Calculated properties

Within r2SCAN+D4, C2N2S in Pmn21 is found to have a cell volume V (Z = 2) of 197.9 Å³.

Within WC, TaWCN in P-6m2 is found to have a cell volume V of 84.87 Å³ and a number of formula units Z of 2.

Co2ZrLa in P4/mmm was studied in DFT (LDA), where its cell volume V equals 68.08 Å³ and its number of atoms in the cell equals 4.

NiLuAs in F-43m was studied in DFT (r2SCAN), where its cell volume V (12 atoms) equals 212.3 Å³.